Q: What does r²SCAN give for LaScCu2Si2 in P-3m1?
A: The density of states at the Fermi energy is 0.34 per eV per atom.

Q: What does r2SCAN+U give for Ce7O12 in R-3?
A: The density of states at the Fermi energy is 1.37 per eV per atom.

Task: estimate the r²SCAN result for orthorhombic SrAl in Cmcm.
Answer: density of states at the Fermi energy 0.77 per eV per atom

Q: What does r²SCAN give for tetragonal NbV2Au2 in I4/mmm?
A: The density of states at the Fermi energy is 0.58 per eV per atom.

Q: What does r²SCAN give for Mg2Pd3Zn in Cmmm?
A: The density of states at the Fermi energy is 0.24 per eV per atom.

Task: estimate the r²SCAN result for orthorhombic Y5RhGa2 in Pbam.
Answer: density of states at the Fermi energy 0.68 per eV per atom

Q: What does r²SCAN give for orthorhombic Ca2Pt3Ge5 in Ibam?
A: The density of states at the Fermi energy is 0.31 per eV per atom.

Task: estimate the r²SCAN result for cubic NiAlAs in F-43m.
Answer: density of states at the Fermi energy 0.21 per eV per atom